crystal  symmetry  functional  result
Zr-Rh-Au compound Zr2RhAu  P4/mmm  r2SCAN meta-GGA  unit-cell volume 74.33 Å³; number of formula units Z 1
Lu-Ni-Sn compound Lu2Ni2Sn  P4/mbm  PET-OMat-S (machine-learned potential)  unit-cell volume (10 atoms) 186.9 Å³
WSn2S5Se  Cm  rev-vdW-DF2  unit-cell volume (Z = 2) 405.2 Å³
barium strontium hafnium nitride (BaSrHf2N4)  Cmc21  r2SCAN meta-GGA  unit-cell volume 622.1 Å³; number of formula units Z 4